DFT results

formula  space group  system  method  remark  result
Hg3O2(SO4)  P3121  -  r2SCAN+rVV10  -  in-plane (ab) hole effective mass 1.7 m_0; c-axis hole effective mass 6.3 m_0
Ba2Zn3F10  C2/m  -  r2SCAN  -  ⟨q_Bader⟩(Ba) 1.75 e; ⟨q_Bader⟩(Zn) 1.51 e; ⟨q_Bader⟩(F) -0.80 e
PdGeSb  P2₁/c  121Sb Mössbauer parameters  r2SCAN  -  δ(Sb) relative to InSb -0.73 mm/s; Sb Mössbauer quadrupole coupling constant e²qQ -3.34 mm/s; electric field gradient Vzz at Sb 7.61 ×10²¹ V/m²; electric field gradient asymmetry η at the antimony nucleus 0.13
CaZnAsF  P4/nmm  -  PBEsol  -  second-order elastic constant C33 91.52 GPa; second-order elastic constant C44 29.54 GPa; vL (polycrystal) 4.740 km/s
TaCrGaC  P6₃mc  -  r2SCAN  -  partial DOS of Ta 5d states at EF per eV and Ta atom 0.60; partial DOS of Cr 3d states at EF per eV and Cr atom 0.49; partial DOS of Ga 4s states at EF per eV and Ga atom 0.014; partial DOS of Ga 4p states at EF per eV and Ga atom 0.13; partial DOS of C 2p states at EF per eV and C atom 0.066
CdInVCl6  C2  -  r2SCAN+U+rVV10  -  saturation magnetization 0.095 T
GaV₅F₂₄  P1̄  -  r2SCAN+rVV10  -  bulk modulus K 26 GPa
pyroxene-type BiGaO₃  -  +2.4% uniaxial deformation along [001]  r2SCAN+D4  without LO-TO splitting  ω_max(Γ) 743 cm⁻¹
KWOsO₆  P312  -  LDA  -  net spin moment 0.28 μB/atom
Sr₃Ag₄Al₂  C2/m  -  r2SCAN  -  reflectance at a wavelength of 450 nm 63 %; reflectance at a wavelength of 550 nm 65 %; reflectance at a wavelength of 633 nm 64 %; reflectance at a wavelength of 650 nm 64 %
MgZnS2  P3m1  at 300 K  r2SCAN  -  median mean free path Λ of thermal energy carriers 130 nm; median vg (heat carriers) 2.7 km/s; median τ of heat-carrying phonons 42 ps
NiRhPd₁₄  Amm2  -  r2SCAN + spin-orbit coupling  -  MCA constant 0.59 MJ/m³; magnetocrystalline energy 0.44 meV per magnetic atom; magnetic anisotropy field HK 3.7 T; magnetic hardness parameter √(K/(μ₀M_s²)) 2.15; theoretical limit of the magnetic energy product (BH)_max 32 kJ/m³; spin part of the magnetisation 0.40 T